HfNb3O6 [R-3] | r²SCAN | isochoric heat capacity CV at T = 50 K: 20 J/(mol K) | isochoric heat capacity CV at T = 100 K: 69 J/(mol K) | isochoric heat capacity CV at T = 200 K: 150 J/(mol K) | isochoric heat capacity CV at T = 298 K: 191 J/(mol K) | isochoric heat capacity CV at T = 600 K: 232 J/(mol K) | isochoric heat capacity CV at T = 1000 K: 243 J/(mol K)
ε-Co [P4132] | r²SCAN | isochoric heat capacity CV at T = 50 K: 5.3 J/(mol K) | isochoric heat capacity CV at T = 100 K: 14.1 J/(mol K) | isochoric heat capacity CV at T = 200 K: 21.1 J/(mol K) | isochoric heat capacity CV at T = 298 K: 23.1 J/(mol K) | isochoric heat capacity CV at T = 600 K: 24.5 J/(mol K) | isochoric heat capacity CV at T = 1000 K: 24.8 J/(mol K) [observed: Co (P63/mmc): heat capacity 25.6 J/(mol K) (273 to 373 K, mean over 0-100 C)]
PdVF6 [P-1] | r²SCAN+U | isochoric heat capacity CV at T = 50 K: 32.8 J/(mol K) | isochoric heat capacity CV at T = 100 K: 80.0 J/(mol K) | isochoric heat capacity CV at T = 200 K: 138.4 J/(mol K) | isochoric heat capacity CV at T = 298 K: 164.8 J/(mol K) | isochoric heat capacity CV at T = 600 K: 189.6 J/(mol K) | isochoric heat capacity CV at T = 1000 K: 196.0 J/(mol K)
BaAu2P4 [Fddd] | r²SCAN | isochoric heat capacity CV at T = 50 K: 65.1 J/(mol K) | isochoric heat capacity CV at T = 100 K: 100.1 J/(mol K) | isochoric heat capacity CV at T = 200 K: 140.0 J/(mol K) | isochoric heat capacity CV at T = 298 K: 156.1 J/(mol K) | isochoric heat capacity CV at T = 600 K: 169.4 J/(mol K) | isochoric heat capacity CV at T = 1000 K: 172.9 J/(mol K)
SrAlH5 [Pbcm] | r²SCAN | isochoric heat capacity CV at T = 50 K: 16.1 J/(mol K) | isochoric heat capacity CV at T = 100 K: 32.9 J/(mol K) | isochoric heat capacity CV at T = 200 K: 56.0 J/(mol K) | isochoric heat capacity CV at T = 298 K: 77.0 J/(mol K) | isochoric heat capacity CV at T = 600 K: 125.3 J/(mol K) | isochoric heat capacity CV at T = 1000 K: 151.9 J/(mol K)
alpha-SnS | r²SCAN+rVV10 | isochoric heat capacity CV at T = 50 K: 19.0 J/(mol K) | isochoric heat capacity CV at T = 100 K: 33.8 J/(mol K) | isochoric heat capacity CV at T = 200 K: 44.4 J/(mol K) | isochoric heat capacity CV at T = 298 K: 47.2 J/(mol K) | isochoric heat capacity CV at T = 600 K: 49.2 J/(mol K) | isochoric heat capacity CV at T = 1000 K: 49.6 J/(mol K) [observed: heat capacity 49.3 J/(mol K) (B29, 298.15 K)]
Cs2AgI3 [Pnma] | r²SCAN+rVV10 | isochoric heat capacity CV at T = 50 K: 113.4 J/(mol K) | isochoric heat capacity CV at T = 100 K: 138.6 J/(mol K) | isochoric heat capacity CV at T = 200 K: 147.0 J/(mol K) | isochoric heat capacity CV at T = 298 K: 148.2 J/(mol K) | isochoric heat capacity CV at T = 600 K: 149.4 J/(mol K) | isochoric heat capacity CV at T = 1000 K: 149.4 J/(mol K)
Sr2YNbO6 [P21/c] | r²SCAN | isochoric heat capacity CV at T = 50 K: 39 J/(mol K) | isochoric heat capacity CV at T = 100 K: 99 J/(mol K) | isochoric heat capacity CV at T = 200 K: 171 J/(mol K) | isochoric heat capacity CV at T = 298 K: 204 J/(mol K) | isochoric heat capacity CV at T = 600 K: 236 J/(mol K) | isochoric heat capacity CV at T = 1000 K: 244 J/(mol K)